Computed values

Fm-3m Ca(100) on I-42d MgGeP2(001), fit 3
functional: r2SCAN+rVV10
shortest interatomic distance across the interface: 2.71 angstrom

P63/mmc Hf2S(0001) on P43212 ZnP2(001)
functional: r2SCAN+rVV10
shortest interatomic distance across the interface: 2.46 angstrom
interface dipole Δ: 0.406 eV

TiRu(110) on an AlInAs₂(100) [zincblende (110)] substrate
functional: r2SCAN+rVV10
shortest interatomic distance across the interface: 2.44 angstrom
interface dipole Δ: 0.47 eV

I41md TaP(001) on R-3m ScAlCO(01-12)
functional: r2SCAN+rVV10
shortest interatomic distance across the interface: 2.16 angstrom
interface dipole Δ: 1.45 eV

Hf₅Te₄(100) on a ZnTiO₃(101̄4) substrate
functional: r2SCAN+rVV10
shortest interatomic distance across the interface: 2.05 angstrom
interface dipole Δ: -0.76 eV

Sn(100) on an InP(110) substrate
functional: r2SCAN+rVV10
shortest interatomic distance across the interface: 2.64 angstrom
interface dipole Δ: -0.629 eV

LiPd(101̄0) on a CsICl₂(011̄2) substrate
functional: r2SCAN+rVV10
shortest interatomic distance across the interface: 2.20 angstrom
interface dipole Δ: -0.541 eV

P-3m1 Ta2C(0001) on I-42d AgGaSe2(103)
functional: r2SCAN+rVV10
shortest interatomic distance across the interface: 2.50 angstrom
interface dipole Δ: 0.281 eV

HoTl(111) on a cubic C(111) substrate
functional: r2SCAN+rVV10
shortest interatomic distance across the interface: 2.30 angstrom

P63/mmc Re(10-11) on Fm-3m MgO(100)
functional: r2SCAN+rVV10
shortest interatomic distance across the interface: 2.17 angstrom
interface dipole Δ: 2.88 eV

P63/mmc TaS2(0001) on Pm-3m ScF3(100), fit 2
functional: r2SCAN+rVV10
shortest interatomic distance across the interface: 2.88 angstrom
interface dipole Δ: -0.0203 eV

SiO₂(100) [P4₁2₁2] on a tetragonal BaTiO₃(110) substrate
functional: r2SCAN+rVV10
shortest interatomic distance across the interface: 1.60 angstrom